* KHI2 in I4/mcm, tetragonal: PBEsol+D3(BJ) unit cell volume 488.6 Å³, number of formula units Z 4
* Pd4Zn2As in P4/mmm, tetragonal: r2SCAN unit cell volume (Z = 1) 106.7 Å³
* D024 ZrPd3: r2SCAN+rVV10 unit cell volume 253.0 Å³, number of atoms in the cell 16, volume per atom 15.81 Å³
* La2HgS4 in C2/m, monoclinic: r2SCAN+rVV10 unit cell volume 792.4 Å³, number of formula units Z 4
* wolframite-type magnesium molybdate: CHGNet 0.3.0 (machine-learned potential) unit cell volume (12 atoms) 136.7 Å³
* Mg3Zn2Ag3 in P-62m, hexagonal: r2SCAN unit cell volume (8 atoms) 141.7 Å³
* Mg2BeSTe2 in Imm2, orthorhombic: HSE06 unit cell volume (12 atoms) 311.2 Å³
* HfSn3S8 in R-3m: PBE unit cell volume (hexagonal axes) 873.4 Å³, number of atoms in the cell 36, volume per atom 24.26 Å³
* ordered W0.75Mo0.25S1.5Se0.5 in Cm, monoclinic: PBE+D3(BJ) unit cell volume 431.2 Å³, number of atoms in the cell 24
* CuInF4 in R-3m, rhombohedral: SevenNet-l3i5 (machine-learned potential) unit cell volume (hexagonal axes) 231.8 Å³, number of formula units Z 3, volume per atom 12.88 Å³
* Au6GaAlH12 in R-3m: PBEsol unit cell volume (hexagonal axes, 60 atoms) 792.4 Å³
* TiVMoN3 in P3m1, trigonal: LDA unit cell volume 54.12 Å³, number of atoms in the cell 6, volume per atom 9.021 Å³